Computed values

r²SCAN predicts that Zn3Ca3Te2O12 garnet has an E_f of -2.10 eV atom⁻¹. MS2 gives B2NP (space group P-4m2) (remark: doubtful: it includes the strain energy of another functional's geometry) an E_f of -0.43 eV atom⁻¹.